With DFT (r2SCAN), we obtain for ordered Sn0.4Ge0.6Se0.4Te0.6 (space group #166) a unit cell volume (hexagonal axes) of 805.3 Å³ and a number of atoms in the cell of 30. With DFT (r2SCAN), we obtain for NaTlAl2(CN2)4 (space group #18) a unit cell volume of 762.9 Å³ and a number of formula units Z of 4. With MACE-MPA-0 (machine-learned potential), we obtain for NbV2SiC4 (space group #156) a unit cell volume of 95.00 Å³ and a number of atoms in the cell of 8. Calculations on Ga3PBi2 (space group #123) with DFT (PBEsol) yield a unit cell volume (Z = 1) of 129.9 Å³ and a volume per atom of 21.66 Å³. With DFT (r2SCAN), we obtain for MgHg (space group P63/mmc) a unit cell volume (4 atoms) of 87.20 Å³ and a volume per atom of 21.80 Å³. Calculations on VAg5Zn4 (space group P4/mmm) with PET-OMat-S (machine-learned potential) yield a unit cell volume of 162.2 Å³ and a number of formula units Z of 1. Calculations on Cd4Te3S (space group #8) with DFT (PBEsol) yield a unit cell volume of 506.9 Å³ and a number of formula units Z of 2. With DFT (r2SCAN), we obtain for Li2PS3 (space group #162) a unit cell volume of 210.6 Å³, a number of atoms in the cell of 12 and a volume per atom of 17.55 Å³.